Computed values

r2SCAN+rVV10 gives the Ca3Ti2O7(110) (Cmc2_1)/Sr3SiO5(110) (P4/ncc) interface an interfacial work of separation of 1.37 J m-2, a shortest interatomic distance across the interface of 1.82 Å and an interface dipole of 2.22 eV.
DFT-r2SCAN predicts that NaCrSnS4 [Pm] has a Cr spin moment magnitude (with SOC) of 2.77 μB.
r2SCAN+rVV10 predicts that P-3m1 Ti2O(0001) on F-43m CdSe(111)A has a shortest interatomic distance across the interface of 2.41 Å and an interface dipole of 1.14 eV.
r2SCAN with spin–orbit coupling gives hole carriers in MoCa3O6 [R-3] (remark: The holes are so heavy that they may hop rather than move in bands, which the calculation assumes) a Seebeck coefficient S at room temperature and doping concentration 1e+18 cm⁻³ of 777 μV K⁻¹, a Seebeck coefficient S at room temperature and doping concentration 1e+19 cm⁻³ of 579 μV K⁻¹, a Seebeck coefficient S at room temperature and doping concentration 1e+20 cm⁻³ of 380 μV K⁻¹ and a Seebeck coefficient S at room temperature and doping concentration 1e+21 cm⁻³ of 180 μV K⁻¹.
DFT-r2SCAN gives CoVNb [Amm2] an E_form of -0.11 eV per atom.
r2SCAN+rVV10 gives CrGeS3 [P21/m] (at 600 K) a median velocity of phonons carrying heat along the worst-conducting direction of 1.7 km s⁻¹ and a median lifetime of the phonons responsible for heat conduction along the hardest heat-flow direction of 24 ps.
DFT-r2SCAN gives Sr3AlHO4 [I4/mcm] a theoretical VBM–CBM gap of 5.20 eV.
DFT-PBEsol predicts that W3Ru [Immm] (on the lattice of V3Ru) has an electronic density of states near the Fermi level (within about 0.2 eV) of 0.703 states/eV per atom and an average Fermi velocity of 5.349 10⁵ m/s.
r2SCAN+rVV10 gives CuCa [R-3m] an imaginary part of the interband dielectric function at 3 eV of 3.9 and an imaginary part of the interband dielectric function at 5 eV of 2.8.
r2SCAN+rVV10 with HSE06 band edges gives F-43m BeTe(110) on Pmc21 AlInN2(100) [wurtzite (11-20)] a hole barrier from BeTe into AlInN2 of 0.853 eV and an electron barrier from AlInN2 into BeTe of 0.721 eV.
DFT-r2SCAN gives Na2ZrGe2O7 [P-1] (at 300 K) a κL along a of 1.8 W m⁻¹ K⁻¹, a κL along b of 1.5 W m⁻¹ K⁻¹ and a lattice thermal conductivity along the c axis of 1.7 W m⁻¹ K⁻¹.
r2SCAN+rVV10 gives the Sr(0001) (P6_3/mmc)/AuSn(0001) (P6_3/mmc) interface a shortest interatomic distance across the interface of 3.05 Å.